{"formula": "VCr", "sg": "Imma", "xc": "DFT (PBEsol)", "cell volume V (8 atoms) [Å³]": 96.03}